DFT results

Within PBEsol, rock-salt HfC is found to have a phonon-limited resistivity at 300 K along the best direction of 13.35 μΩ cm, a ratio of the highest to the lowest resistivity by direction of 1.00 and a resistivity at 300 K of a square wire 8 nm wide of 37.7 μΩ cm.